GGA-PBEsol predicts that an isolated Al impurity in Ag40Au15Al (P1) (remark: with the Al on Ag) has a dopant heat of solution ΔH_sol of -0.75 eV, an enthalpy of solution of the dopant at saturation of 0.15 eV, an impurity relaxation volume Ω_rel of -2.3 Å^3 and a vacancy–solute binding energy Eb of 0.07 eV.